Calculated properties

MACE-MPA-0 (machine-learned potential) predicts that Mg₂V₃O₈ (C2/m, monoclinic) has a volume of the conventional unit cell of 289.5 Å³ and a number of formula units Z of 2. DFT-PBEsol predicts that Sc₅PSe₄ (I4/m, tetragonal) has a unit cell volume (Z = 2) of 388.8 Å³ and a volume per atom of 19.44 Å³.